- CuAu-I Ga₀.₅Al₀.₅As, at a temperature of 600 K: r2SCAN lattice contribution to the thermal conductivity parallel to a 20 W m-1 K-1, lattice contribution to the b-axis thermal conductivity 20 W m-1 K-1, LTC along the c-axis 17 W m-1 K-1